Simulation summary

Formula, Space group, Method, Result
Li6CO, "P-6m2, No. 187", DFT-PBE, conventional cell volume (8 atoms) 78.06 Å³
CuAgO2, "I4122, No. 98", DFT-PBEsol, unit cell volume 198.3 Å³; number of atoms in the cell 16; volume per atom 12.40 Å³
TiW7S16, "R3m, No. 160", HSE06+D3, "unit-cell volume (hexagonal axes, Z = 3) 1200 Å³"
ScB3N4, "Imm2, No. 44", r2SCAN+D3(BJ), unit cell volume (16 atoms) 168.4 Å³; volume per atom 10.53 Å³
K2RbBiCl6, Fm-3m, PET-OMAD-S (machine-learned potential), unit cell volume (Z = 4) 1490 Å³
Cd4BeSe5, I-4, r2SCAN+rVV10, volume of the conventional unit cell 511.8 Å³; number of atoms in the cell 20
IrPTe, Pmn21, DFT-PBEsol, volume of the unit cell 113.7 Å³; number of formula units Z 2; volume per atom 18.96 Å³
Li7O2, "I4/mmm, No. 139", DFT-r2SCAN, volume of the unit cell 218.9 Å³; number of atoms in the cell 18
RuW2NbO8, "Cmmm, No. 65", DFT-PBE, unit cell volume 272.8 Å³; number of formula units Z 2; volume per atom 11.37 Å³
WCuAl, P4/nmm, DFT-PBEsol, unit-cell volume 84.20 Å³; number of atoms in the cell 6
Mo2WN3, "P-6m2, No. 187", DFT-r2SCAN, volume of the conventional unit cell 60.84 Å³; number of formula units Z 1
Ta3W3Mo2, "Immm, No. 71", MACE-MPA-0 (machine-learned potential), cell volume 267.1 Å³; number of formula units Z 2
Y2TeS, "R-3m, No. 166", DFT-r2SCAN, unit cell volume (hexagonal axes) 300.7 Å³; number of formula units Z 3
Sr3Ge2O7, "I4/mmm, No. 139", rigid-ion Morse (force field), unit cell volume 296.6 Å³; number of atoms in the cell 24; volume per atom 12.36 Å³
AsSeF, P21, r2SCAN+D3(BJ), cell volume V 125.6 Å³; number of formula units Z 2
Ge2S3Se, P3m1, PBE+D3(BJ), volume of the unit cell 119.9 Å³; number of formula units Z 1
Be2Hg2STe3, Pmm2, DFT-r2SCAN, unit cell volume 209.7 Å³; number of formula units Z 1
WPt5, "P4/mmm, No. 123", EAM (force field), volume of the unit cell 92.78 Å³; number of atoms in the cell 6; volume per atom 15.46 Å³
Y2S3, "P-3m1, No. 164", DFT-r2SCAN, unit cell volume 117.5 Å³; number of formula units Z 1
NiAuBi2, "P-3m1, No. 164", DFT (LDA), conventional cell volume (4 atoms) 85.91 Å³; volume per atom 21.48 Å³
NaIrPdZn3, "P-6m2, No. 187", DFT-r2SCAN, volume of the unit cell (6 atoms) 101.4 Å³; volume per atom 16.90 Å³
TiNb2Al, "P4/mmm, No. 123", AM05, conventional cell volume (4 atoms) 66.60 Å³
NdTe2, "P4/nmm, No. 129", HSEsol, unit-cell volume (6 atoms) 177.8 Å³
Hf3TiRh4Sb4, "P-43m, No. 215", DFT-PBEsol, cell volume V (12 atoms) 237.3 Å³; volume per atom 19.77 Å³